DFT results

r2SCAN+rVV10 gives HfS7Se3Sn4 [P3m1, No. 156] a crystal density of 5.180 g/cm^3, a mean distance to the closest neighbouring atom of 2.596 Å, a lattice parameter a of 3.700 Å, a c of 30.14 Å and a mean distance between the hafnium site and the 6 closest atoms of 2.605 Å.
r2SCAN+rVV10 gives CdSe2Zn [P-4m2, No. 115] a crystal density of 5.52 g/cm^3, a ΔE vs. competing phases of 14 meV/atom and a cohesive energy of 2.87 eV/atom.
r²SCAN gives BeB2 [F-43m] a crystal density of 2.55 g/cm^3, a ΔE vs. competing phases of 97 meV/atom and a cohesive energy of 5.40 eV/atom. As measured, BeB2 (hexagonal, P6/mmm) has a density of 2.42 g/cm³ (theoretical density).
r²SCAN gives Mo5NbTi2 [I4/mmm, No. 139] a crystal density of 8.750 g/cm^3, a mean distance to the closest neighbouring atom of 2.741 Å, a lattice parameter a of 6.332 Å, a c of 6.328 Å and a mean distance between the titanium site and the 8 closest atoms of 2.741 Å.
r2SCAN+U gives CuFe2Nb3O12 [P-1, No. 2] a crystal density of 4.47 g/cm^3 and a ΔE vs. competing phases of 89 meV/atom.
r²SCAN gives molybdenum(IV) oxide [Pbcn, No. 60] a crystal density of 6.57 g/cm^3, a ΔE vs. competing phases of 52 meV/atom, a cohesive energy of 5.83 eV/atom and a density of states at the Fermi level of 0.28 per eV per atom. Experiment gives MoO2 (P21/c) a density of 6.47 g/cm³ (given as specific gravity) and a cohesive energy of 6.03 eV per atom (atomization enthalpy at 298 K, from measured heats, thermochemical cycle).
r²SCAN predicts that N4TiV3 [Cmmm, No. 65] has a crystal density of 5.83 g/cm^3, a ΔE vs. competing phases of 73 meV/atom, a cohesive energy of 6.16 eV/atom and a density of states at the Fermi level of 0.46 per eV per atom.
r²SCAN predicts that B2CLaRh2 [I4/mmm, No. 139] has a crystal density of 8.08 g/cm^3, a ΔE vs. competing phases of -19 meV/atom, a cohesive energy of 6.47 eV/atom and a density of states at the Fermi level of 0.33 per eV per atom.